HSE06 predicts that orthorhombic Cs2Pd3S4 [#69] has a formation energy of -0.9 eV/atom.
HSE06 gives Cd5Be3S7Te [Cm] a formation energy of -0.8 eV/atom.
r2SCAN predicts that K3Ta2PO9 [P-3m1] has a lowest optical phonon at the zone centre (negative if imaginary) of 151.9 cm⁻¹, a mean electronic relative permittivity of 4.680, a long-wavelength refractive index (mean over directions) of 2.163 and a birefringence (extraordinary less ordinary index) of -0.002.
r2SCAN gives Rb2Sn2O3 [R-3m] a mean longitudinal polar phonon of 39 meV.
r2SCAN+rVV10 gives I-Cu2WSe4 an energy above hull of 6 meV/atom, a cohesive energy of 4.29 eV/atom, a density of 6.33 g/cm³ and a formation energy with spin-orbit coupling of -0.357 eV/atom.
a learned potential gives amorphous Si-Sc-O-N (cation ratio Si:Sc = 95:5, N/(N+O) = 0.08) a density of 2.336 g/cm³, a number density of 69.108 atoms/nm³ and a mean coordination of the cations of 4.036.
r2SCAN gives KCrSe2 [R-3m] an isochoric specific heat at 298 K of 0.380 J/(g K).
r2SCAN predicts that tetragonal Ti4Ge3Sb5 [#111] has a net magnetic moment of 0.0 μB/atom.